CuHf2Ge [P21/m, no. 11]
functional: DFT (r2SCAN)
convex hull distance ΔE_hull: 50 meV per atom
cohesive energy: 5.63 eV per atom
total DOS at the Fermi energy: 0.73 per eV per atom
bare Sommerfeld coefficient: 6.84 mJ/(mol K²)
D_calc: 11.61 g/cm^3
ΔE_f with SOC: -0.511 eV per atom

Sn5PSe4 [I4/mmm, no. 139]
functional: r²SCAN+rVV10
convex hull distance ΔE_hull: 68 meV per atom
cohesive energy: 3.50 eV per atom
total DOS at the Fermi energy: 0.27 per eV per atom
bare Sommerfeld coefficient: 6.3 mJ/(mol K²)
D_calc: 6.09 g/cm^3
ΔE_f with SOC: -0.319 eV per atom